Computed values

Calculations on BCl3 [P63/m] (P = 3 GPa) with HSE06+D3 yield a min. optical phonon freq. at Γ (imag. as negative) of 57.10 cm^-1.
With PBEsol, we obtain for ordered In0.75Al0.25As [R3m] (+2.4% axial strain in the [11-20] direction) a min. optical phonon freq. at Γ (imag. as negative) of 35.15 cm^-1.
With PBEsol, we obtain for Mo2TiSi3 [Amm2] (-1.5% axial strain in the [010] direction) a min. optical phonon freq. at Γ (imag. as negative) of 97.15 cm^-1.
Calculations on Cu4Zn2Sn2Se7S [P1] with r²SCAN yield a min. optical phonon freq. at Γ (imag. as negative) of 43.17 cm^-1.
Calculations on Ti3N4 [R-3m] (using the Zr3N4 cell parameters) with BEEF-vdW yield a min. optical phonon freq. at Γ (imag. as negative) of -334.5 cm^-1.
Calculations on SrH2CaO2BrCl [Cm] (using the SrH2PbO2BrCl cell parameters) with r²SCAN yield a min. optical phonon freq. at Γ (imag. as negative) of 51.97 cm^-1, a mean high-frequency relative permittivity of 2.816 and a n_avg (long-wavelength limit, mean over directions) of 1.678.
With PET-OMat-S (machine-learned potential), we obtain for WPt2Cu [P4/mmm] a min. optical phonon freq. at Γ (imag. as negative) of 93.08 cm^-1.
With PET-OMAD-S (machine-learned potential), we obtain for LiAgIn2Te4 [I-4] a min. optical phonon freq. at Γ (imag. as negative) of 37.65 cm^-1.
Calculations on 4H-SiC (sheared by +3% between the [0001] and [1-100] axes) with HSE06 yield a min. optical phonon freq. at Γ (imag. as negative) of 198.0 cm^-1.
Calculations on Sr2IrO3 [Immm] with HSE06 yield a min. optical phonon freq. at Γ (imag. as negative) of 112.8 cm^-1.
Calculations on In4GeSb2Se [I-42m] with PBEsol+D3(BJ) yield a min. optical phonon freq. at Γ (imag. as negative) of 34.71 cm^-1.
With PBEsol, we obtain for Rh4CoAl5 [P4/mmm] a min. optical phonon freq. at Γ (imag. as negative) of 82.30 cm^-1.